Calculated properties

According to r²SCAN, the aluminum 2p core state in Heusler Pd₂MnAl (reference: aluminium, in space group 225) has a BE relative to E_F of 72.82 eV, a core-level shift (CLS) of 0.12 eV, an initial-state shift of -0.20 eV and a final-state relaxation component of ΔBE of 0.31 eV.

At the r2SCAN+rVV10 with HSE06 band edges level, the point defect Li_In in orthorhombic LiInSe₂ (in the growth limit that most favours this defect) shows a formation energy at the VBM for charge state 0 of 1.66 eV, a formation energy at the VBM for charge state -1 of 2.62 eV and a formation energy at the VBM for charge state -2 of 4.05 eV.

At the r²SCAN level, interstitial F in scheelite-type YVO4 (I41/a) shows an effective volume of one added fluorine atom of 4.2 Å^3 and a ΔM_tot of the cell on adding one F atom of 1 μ_B.

At the r2SCAN with HSE06 band edges level, the point defect Be_B in trigonal Ba₂(BO₃)Br (P3̄m1, #164) (remark: further charges may be stable) shows a ZPL (e⁻ capture at q = 0) of 3.53 eV, a Franck-Condon shift d_FC for capture of an electron by a center of charge 0 of 1.20 eV, an average vibrational quantum for electron capture by a centre of charge 0 of 63 meV, a Huang–Rhys factor (lower bound) for electron capture in the 0 charge state of 19.1, a classical nonradiative multiphonon (NMP) barrier for electron capture in charge state 0 of 1.14 eV and an emission peak energy for radiative electron capture in charge state 0 of 2.33 eV.

According to GGA-PBEsol, TiSiO4 (P2/c) has a static dielectric constant of 32. As measured, Ti0.5Si0.5O2 (alloy) has a static permittivity of 23 (sol-gel film calcined at 600 C, 0.5 kHz to 13 MHz, approximate).

At the HSE level, the point defect Al_Mg in spinel Mg₂VO₄ (1/8 substitution) shows a total spin magnetic moment of the cell of 5 μ_B and a largest local magnetic moment (spin contribution) of 1.225 μ_B.

According to HSEsol, monoclinic KAsSe₂ (Cc, #9) has a formation energy from the elements of -0.7 eV/atom.

According to r²SCAN, Li8Mg4Hg3ZnP8 (P-4m2) has a crystallographic density D_x of 4.11 g/cm^3, an E_hull (compound itself excluded from the hull) of 32 meV/atom and an E_coh of 2.71 eV/atom.

At the r²SCAN level, the point defect Y_Ti in titanium-oxygen glass (33.3 at.% Ti and 66.7 at.% O) (average over sites, Fermi level at the valence band maximum, referenced to hexagonal close-packed Y and omega-phase Ti) (remark: the same calculation in HSE06 failed its lab check; a learned potential made the glass) shows a formation energy in charge state 0 of 1.20 eV and a formation energy in charge state -1 of 1.65 eV.

According to r²SCAN, the (10-17) surface of Sc2Mn3Ni (R-3m) has a surface energy σ of 1.8 J/m2.

At the r2SCAN+rVV10 level, kesterite Cu2ZnGeS4 (I-4) (+3% biaxial strain in the (100) plane) shows a cell volume per atom of 19 Å³ per atom.

At the r²SCAN level, monoclinic Nb₅Rh (C2/m, #12) shows a shear modulus of elasticity of 67 GPa and an E-modulus of 179 GPa.

At the r2SCAN + SOC level, electrons in the conduction band of tetragonal Hf₂FePdSb₂ (I4̄2d, #122) (remark: The undoped crystal's own electrons and holes change the coefficient by 10 μV/K or more up to 10¹⁹ per cm³ at 900 K, and the second set's often at heavier doping and lower temperature too. Those values hang on the gap, and on giving electrons and holes the same relaxation time. HSE06 gives these bands a gap of 1.20 eV) shows a S at carrier concentration 1e+18 cm⁻³ and T = 600 K of -661 μV/K, a S at carrier concentration 1e+19 cm⁻³ and T = 600 K of -465 μV/K, a S at carrier concentration 1e+20 cm⁻³ and T = 600 K of -274 μV/K and a S at carrier concentration 1e+21 cm⁻³ and T = 600 K of -125 μV/K.

At the r²SCAN level, tetragonal Ti₅PtSb₂ (I4/mcm, #140) shows a Sb 5p orbital occupancy per atom of 3.8 and a centre of gravity of the occupied Sb 5p states with respect to the Fermi energy of -3.84 eV.

At the r2SCAN+U+rVV10 level, monoclinic NaMn₃Br₈ (C2/m, #12) shows a J_s of 0.50 T and a spin polarisation at the Fermi level of 100 %.

At the PET-OMAD-S (machine-learned potential) level, tetragonal AgAl₃As₂Te₂ (P4̄m2, #115) shows a cell volume per atom of 26 Å³ per atom.

According to r²SCAN, tetragonal AgCdF₄ (I4/mcm, #140) has a calculated E_g^dir of 1.37 eV.

At the r²SCAN level, orthorhombic ZrIrGe₂ (Immm, #71) shows a bandgap calculated with spin–orbit coupling (SOC) of 0.00 eV.

At the r2SCAN+rVV10 level, Y2Se3 (Fddd) shows a calculated E_g^dir of 1.68 eV.

According to r²SCAN, hexagonal YFe₃Ge₂ (P6₃/mmc, #194) has a density of states at the Fermi level of 0.56 per eV per atom.

According to r2SCAN with HSE06 band edges, the point defect P_Si in monoclinic Bi₂Si₂O₇ (C2/m, #12) (remark: further charges may be stable) has a FWHM at 300 K of the luminescence from hole capture by a centre of charge 0 of 0.77 eV.

At the HSE06 + SOC level, electrons in the conduction band of bismuthinite (Bi₂S₃) (Pnma, #62) shows a S at carrier concentration 1e+18 cm⁻³ and T = 300 K of -477 μV/K, a S at carrier concentration 1e+19 cm⁻³ and T = 300 K of -280 μV/K, a S at carrier concentration 1e+20 cm⁻³ and T = 300 K of -102 μV/K and a S at carrier concentration 1e+21 cm⁻³ and T = 300 K of -21 μV/K.

According to r²SCAN, tetragonal BaCuGe₃ (I4mm, #107) (remark: without LO-TO splitting) has an ω_max(Γ) of 203 cm-1.

At the HSE level, CoFeO2(OH)2 (C2/m) shows a calculated E_g^dir of 2.68 eV.

According to WC, Na2InSbI6 (R3) has a calculated smallest valence-to-conduction band gap at the same k-point of 1.417 eV.

At the r2SCAN+U level, the (001) face of triclinic CaFe₂(P₂O₇)₂ (P1̄, #2) (terminated by a half layer of CaFe over O) shows a surface energy σ of 1.0 J/m2.

At the r2SCAN+rVV10 level, trigonal LaNiI (P3̄m1, #164) shows an electron affinity E_EA of the free-standing monolayer of 4.47 eV, a layer thickness between outermost atomic planes of 8.23 Å, a layer strain upon isolation from the bulk of 0.0 %, a bulk interlayer spacing of 11.64 Å and a shortest interlayer contact distance d_min of 4.18 Å.

At the PET-OMat-S (machine-learned potential) level, monoclinic Sr₂Pt₂Al₃GaSi₂ (C2, #5) shows a cell volume per atom of 20 Å³ per atom.

At the r²SCAN level, the (010) face of orthorhombic AgSnCrSe₃ (Cmcm, #63) (7.2 Å thin film) shows a calculated E_gap of 0.3 eV.

According to DFT-LDA, the (100) surface of CuAuSn (I4/mmm) (6.1 Å film) (remark: doubtful: the k-mesh, or the interpolation on it, may be too coarse) has a work function φ of 4.6 eV.

According to a hydrogen-like model (on r2SCAN's band mass), the point defect Alᵢ in monoclinic Sr₅Ga₆O₁₄ (P2₁/c, #14) (remark: a hydrogen-like estimate) has a depth of the donor charge transition level from the CBM of 0.04 eV.

According to r²SCAN, Ba8Pt3Si43 (R32) has a bulk modulus K of 85 GPa.